DFT results

Zr2CN (space group I41/amd); DFT-r2SCAN; magnetic moment 0.00 μB/formula unit
LaIr7 (space group Fm-3m); DFT-r2SCAN; M_tot per f.u. 0.00 μ_B
RbAcS2 (space group P63/mmc); DFT-HSE06; M_tot per f.u. 0.00 μ_B
DyRh2Be2 (space group P-3m1); DFT-PBE (remark: 4f moments left out); total spin moment 0.00 μB/formula unit
Tl3In5S8 (space group Cc); DFT-r2SCAN; total magnetic moment 0.00 μB per formula unit
Hf2In8C (space group R-3m); DFT-r2SCAN; total magnetic moment per formula unit 0.00 μB
Sr2RuNbO6 (space group Fm-3m); DFT-PBEsol (remark: another spin order may be lower); net moment per formula unit 0.92 μB
ScIr2Si2 (space group I4/mmm); DFT-r2SCAN; total spin moment 0.00 μB/formula unit
CaCu3O4 (space group Pm-3n); r2SCANh; magnetic moment 0.00 μB per formula unit
Li3NiIrO5 (space group P-1); DFT-r2SCAN; total magnetic moment per formula unit 0.00 μB
CeN (space group Fm-3m); DFT-r2SCAN (remark: the magnetic order is undecided); total magnetic moment 0.69 μB/formula unit
perovskite KCoF3 (space group Pm-3m); PBE0 (remark: in its own antiferromagnetic order); magnetic moment 0.00 μB/formula unit